First-principles data

1. tetragonal VCo₄Ga₅ (space group P4/mmm, tetragonal): r²SCAN number of electrons in occupied 4p states per Ga atom 2.4, occupied Ga 4p band center relative to the Fermi level -4.57 eV
2. triclinic C₄H₁₂N₁₀O₈ (space group P1̄, triclinic): r2SCAN+rVV10 number of electrons in occupied 2p states per N atom 3.1, occupied N 2p band centre relative to the VBM -6.23 eV
3. cubic NiPd₅Se₈ (space group F4̄3m, cubic): r²SCAN real part of the dielectric function at 633 nm -9.0, imaginary dielectric function ε_2(633 nm) 18
4. tetragonal ordered Co₃Ge₀.₅Si₀.₅ (space group P4/mmm, tetragonal): r²SCAN spectral reflectance R(λ) at 450 nm 44 %, spectral reflectance R(λ) at 550 nm 64 %, spectral reflectance R(λ) at 633 nm 56 %, spectral reflectance R(λ) at 650 nm 55 %
5. rhombohedral TiV(PO₄)₃ (space group R3c, rhombohedral): r²SCAN calculated direct band gap 1.66 eV
6. hexagonal BaPdO₃ (space group P6₃mc, hexagonal): r²SCAN single-crystal elastic constant C11 125 GPa, single-crystal elastic constant C12 44.0 GPa, single-crystal elastic constant C13 25.4 GPa, single-crystal elastic constant C33 196 GPa, single-crystal elastic constant C44 9.2 GPa
7. trigonal Mg₂SiO₄ (space group P3̄m1, trigonal), -2.4% biaxial strain in the (0001) plane: HSE06+BSE E_b (lowest direct exciton) 0.756 eV, refractive index n at 589 nm with electron-hole interaction 1.719 [lab value: unstrained Mg2SiO4 (olivine): refractive index 1.651 (at 589 nm, mean index)]
8. monoclinic Zr₃C₂O (space group C2/m, monoclinic): r²SCAN atomic volume 12.8 Å³ per atom